DFT results

| Compound | Symmetry | Theory | Remark | Adsorption energy of H by HSE06 [eV] |
|---|---|---|---|---|
| monoclinic hafnium zirconium oxide Hf2ZrO (021) surface | Cc | the study of adsorption in HSE06 (starting from r²SCAN's structures) | - | -1.45 |
| tetragonal barium zirconium nitride BaZrN2 (001) surface | P4/nmm | the study of adsorption in HSE06 (starting from r²SCAN's structures) | at this coverage | -0.11 |